Calculated properties

Calculations on monoclinic BiBr₂Cl in C2/m, monoclinic with r2SCAN+D4 yield a unit cell volume of 561.6 Å³ and a number of formula units Z of 4.
With PBE, we obtain for rhombohedral Ni₄In₇Sb in R3m, rhombohedral a conventional cell volume (hexagonal axes) of 732.7 Å³ and a number of atoms in the cell of 36.
With r2SCAN+U+rVV10, we obtain for monoclinic MnTiCl₄ in P2/m, monoclinic a unit-cell volume of 137.2 Å³ and a number of atoms in the cell of 6.
Calculations on trigonal ordered AgAuGa₀.₄Al₆.₆N₇ in P3m1, trigonal with r2SCAN yield a conventional cell volume (80 atoms) of 914.4 Å³ and a volume per atom of 11.43 Å³.
Calculations on Rb2CeO3 in C2/m with r2SCAN yield a cell volume V of 460.3 Å³ and a number of formula units Z of 4.
With HSE06, we obtain for triclinic Cd₂ZnHg₃S₅Te in P1, triclinic a unit cell volume of 314.0 Å³ and a number of atoms in the cell of 12.
With r2SCAN+SOC, we obtain for RuIrGeSi in P4mm a unit cell volume of 53.97 Å³, a number of atoms in the cell of 4 and a volume per atom of 13.49 Å³.
With r2SCAN, we obtain for NaAuIn2 in Cmcm a unit cell volume (16 atoms) of 370.2 Å³.